Li8Po3Te (Pm-3m) was studied in r2SCAN, where its volume of the conventional unit cell equals 295.2 Å³ and its number of formula units Z equals 1.

Within TPSS, Cu4PtMg (F-43m) is found to have a cell volume (24 atoms) of 315.4 Å³ and a volume per atom of 13.14 Å³.